Computed values

TaPdSi (space group P6̄2m, #189), on the lattice of ZrPdSi by PBEsol (remark: doubtful) => phonon resistivity ρph perpendicular to c at room temperature 469.0 μΩ-cm, c-axis resistivity due to electron-phonon scattering at room temperature 293.9 μΩ-cm, λ 2.930, electron mean free path (EMFP) at room temperature 0.721 nm
NbCo2B2 (space group I4/mmm) by r²SCAN => phonon resistivity ρph perpendicular to c at room temperature 20.28 μΩ-cm, c-axis resistivity due to electron-phonon scattering at room temperature 7.971 μΩ-cm, λ 0.379, electron mean free path (EMFP) at room temperature 6.343 nm
SrTaPt (space group P4/nmm) by r²SCAN => phonon resistivity ρph perpendicular to c at room temperature 30.51 μΩ-cm, c-axis resistivity due to electron-phonon scattering at room temperature 204.8 μΩ-cm, λ 0.414, electron mean free path (EMFP) at room temperature 4.545 nm
Rh3Zn (space group P4/mmm), on the lattice of Cu3Zn by r²SCAN => phonon resistivity ρph perpendicular to c at room temperature 6.843 μΩ-cm, c-axis resistivity due to electron-phonon scattering at room temperature 10.76 μΩ-cm, λ 0.297, electron mean free path (EMFP) at room temperature 9.526 nm
TaMoN₂ (space group P6̄, #174) by r²SCAN => phonon resistivity ρph perpendicular to c at room temperature 130.9 μΩ-cm, c-axis resistivity due to electron-phonon scattering at room temperature 43.07 μΩ-cm, λ 0.873, electron mean free path (EMFP) at room temperature 2.169 nm
WIr₃O₈ (space group R3̄, #148) by r²SCAN => phonon resistivity ρph perpendicular to c at room temperature 23.28 μΩ-cm, c-axis resistivity due to electron-phonon scattering at room temperature 90.67 μΩ-cm, λ 0.169, electron mean free path (EMFP) at room temperature 9.492 nm
Y₃Ni₂CuAl₃ (space group P6̄2m, #189) by r²SCAN => phonon resistivity ρph perpendicular to c at room temperature 45.19 μΩ-cm, c-axis resistivity due to electron-phonon scattering at room temperature 17.64 μΩ-cm, λ 0.427, electron mean free path (EMFP) at room temperature 4.871 nm
V3Sn (space group P4/mmm) by r²SCAN => phonon resistivity ρph perpendicular to c at room temperature 40.65 μΩ-cm, c-axis resistivity due to electron-phonon scattering at room temperature 50.41 μΩ-cm, λ 0.449, electron mean free path (EMFP) at room temperature 3.414 nm [observed: V3Sn (A15, Pm-3n): electron–phonon coupling constant = 0.52 (by McMillan's formula)]
IrPd₃ (space group I4/mmm, #139) by PBEsol => phonon resistivity ρph perpendicular to c at room temperature 11.18 μΩ-cm, c-axis resistivity due to electron-phonon scattering at room temperature 23.53 μΩ-cm, λ 0.331, electron mean free path (EMFP) at room temperature 5.535 nm
Ti₂Ru₃IrAl₂ (space group P4/mmm, #123) by r²SCAN => phonon resistivity ρph perpendicular to c at room temperature 6.546 μΩ-cm, c-axis resistivity due to electron-phonon scattering at room temperature 10.74 μΩ-cm, λ 0.146, electron mean free path (EMFP) at room temperature 22.98 nm
ScRuCoP2 (space group I-4m2) by r²SCAN => phonon resistivity ρph perpendicular to c at room temperature 29.32 μΩ-cm, c-axis resistivity due to electron-phonon scattering at room temperature 13.14 μΩ-cm, λ 0.362, electron mean free path (EMFP) at room temperature 7.427 nm
Cu₂Ni₃Sn₂ (space group R3̄m, #166), on the lattice of Au2Ni3Sn2 by PBEsol => phonon resistivity ρph perpendicular to c at room temperature 16.10 μΩ-cm, c-axis resistivity due to electron-phonon scattering at room temperature 37.03 μΩ-cm, λ 0.477, electron mean free path (EMFP) at room temperature 5.701 nm
CdNi₂Ga (space group P4/mmm, #123), on the lattice of MgNi2Ga by r²SCAN => phonon resistivity ρph perpendicular to c at room temperature 7.915 μΩ-cm, c-axis resistivity due to electron-phonon scattering at room temperature 10.42 μΩ-cm, λ 0.335, electron mean free path (EMFP) at room temperature 11.41 nm